DFT results

r²SCAN gives SrMgTiO4 (P4mm) a unit cell volume (14 atoms) of 171.2 Å³.